SrYCuS3 (Cmcm, No. 63) | DFT (r2SCAN) | frequency of the highest polar LO mode: 321 1/cm